First-principles data

compound	symmetry	case	method	remark	result
Sr₂Zr₃O₈	C2/m	Al_{Zr} center, site at 0 0 0, multiplicity 2, Wyckoff letter a	hybrid DFT (HSE06)	further charges may be stable	charge-state transition level (+/-) referenced to the VBM 1.42 eV; charge-state transition level (+/-) under the CBM 4.09 eV
ZnAuF₅	P1̄	at a temperature of 300 K	DFT (r2SCAN)	-	median mean free path Λ of thermal energy carriers 9.2 nm; median vg (heat carriers) 2.1 km s⁻¹; median phonon scattering time for heat-carrying modes 4.8 ps